First-principles data

KReO4 (I41/a)
functional: GW (G₀W₀@r2SCAN)
calculated band-gap energy: 7.32 eV

SnZn$_5$Ca$_2$ (Cmcm, No. 63)
functional: r2SCAN
calculated band-gap energy: 0.00 eV

BeNaKGeCl$_6$ (R3, No. 146)
functional: r2SCAN+D3(BJ)
calculated band-gap energy: 4.70 eV

Ga2AlPSb2 (P3m1), on the lattice of Ga2AlPAs2
functional: HSE06
calculated band-gap energy: 0.62 eV

AlRuFeMn (F$\bar{4}$3m, No. 216)
functional: r2SCAN
calculated band-gap energy: 0.00 eV

CsBiMn2Br8 (R32)
functional: r2SCAN+U+rVV10
calculated band-gap energy: 2.60 eV

WLi$_2$O$_4$-IV
functional: r2SCAN
calculated band-gap energy: 4.17 eV
measured: WLi2O4 (R-3): optical gap = 3.5 eV (indirect allowed Tauc fit, UV-Vis Kubelka-Munk Tauc plot)

Ca2AlF7 (Pnma)
functional: HSE06
calculated band-gap energy: 9.60 eV